With r2SCAN+rVV10, we obtain for triclinic Au₂F₈Pt [P-1] a stiffness matrix element C11 of 108 GPa, a stiffness matrix element C12 of 29.4 GPa, a stiffness matrix element C13 of 32.1 GPa, a stiffness matrix element C22 of 51.7 GPa, a stiffness matrix element C23 of 40.5 GPa and a stiffness matrix element C33 of 74.5 GPa.
Calculations on rhombohedral H₆Li₄Ru [R-3c] with r2SCAN meta-GGA yield a formation energy relative to the convex hull of 0.0 meV/atom, a cohesive energy E_c of 2.91 eV per atom and a theoretical density of 2.39 g/cm³.
Calculations on Ag8CuF6 [P-1] with r2SCAN meta-GGA yield a density of states at the Fermi level of 0.14 per eV per atom.
Calculations on the Sb(Mg) defect in orthorhombic MgO₃V [Cmcm] (site fraction 1/6) with HSE06 hybrid DFT yield a unit-cell edge length a of 5.268 Å, a b-axis length of 10.15 Å, a cell length c of 5.243 Å, an average distance from the impurity site to the 5 nearest atoms of 2.249 Å and a relative change in volume per atom of 1.342 %.
With r2SCAN meta-GGA, we obtain for monoclinic samarium sesquioxide an average on-site harmonic force constant for samarium of 236 N/m and an average on-site harmonic force constant for oxygen of 151 N/m.
With r2SCAN + SOC, we obtain for mobile electrons in tetragonal F₂OPd₂ [I4₁/amd] (remark: The undoped crystal's own electrons and holes change the coefficient by 10 μV/K or more up to 10¹⁸ per cm³ at 900 K, and the second set's often at heavier doping and lower temperature too. Those values hang on the gap, and on giving electrons and holes the same relaxation time. r2SCAN usually makes a gap too narrow. HSE06 gives these bands a gap of 2.87 eV) a Seebeck coefficient at 900 K and a carrier concentration of 1e+18 cm⁻³ of -565 μV K⁻¹, a Seebeck coefficient at 900 K and a carrier concentration of 1e+19 cm⁻³ of -586 μV K⁻¹, a Seebeck coefficient at 900 K and a carrier concentration of 1e+20 cm⁻³ of -395 μV K⁻¹ and a Seebeck coefficient at 900 K and a carrier concentration of 1e+21 cm⁻³ of -193 μV K⁻¹.
With r2SCAN+rVV10, we obtain for trigonal Cr₂N₂Nb [P-3] a compression modulus of 162 GPa.
Calculations on Tl2BaO2 [R-3m] with r2SCAN+rVV10 yield a calculated electronic band gap of 1.92 eV.
Calculations on rhombohedral ILaNa₂O₆ [R-3] (+2% (11-20) biaxial strain) with MACE-MPA-0 (machine-learned potential) yield an E_strain of 5.031 meV/atom and a mean biaxial stress (tension positive) of 2.741 GPa.
With r2SCAN meta-GGA, we obtain for monoclinic C₂LaLiO₆ [C2/c] a per-atom electron population of the occupied O(2p) states of 4.7 and an occupied O 2p band centre relative to the VBM of -2.95 eV.
With GW (G0W0 from r2SCAN), we obtain for double perovskite GeLa₂MgO₆ a Z(VBM) of 0.78 and a quasiparticle renormalization factor Z at the CBM of 0.81.
Calculations on tetragonal AgPd₇Te₂ [I4/mmm] with r2SCAN meta-GGA yield an ε′(633 nm) of -4.2 and an imaginary part of the dielectric constant at a wavelength of 633 nm of 21.